cesium sodium hafnium fluoride (CsNaHfF6) (space group P-31c, No. 163) by r²SCAN → electron mass m* in the basal (ab) plane 0.59 mₑ, electron effective mass along [001] 0.61 mₑ
KCr(SO4)2 (potassium chromium(III) sulfate) (space group P-3, No. 147) by r2SCAN+U → electron mass m* in the basal (ab) plane 37 mₑ
silver bismuth zinc fluoride (Ag2BiZnF8) (space group P2/m, No. 10) by r²SCAN → b-axis electron effective mass 1.5 mₑ, electron effective mass in a direction tilted 2 degrees from the perpendicular to the ab plane 6.4 mₑ
C6H9BrN4O (space group P-1, No. 2) by r2SCAN+rVV10 → conduction-band effective mass at 3° to the b direction 1.6 mₑ, electron effective mass at 10° from the a axis 2.7 mₑ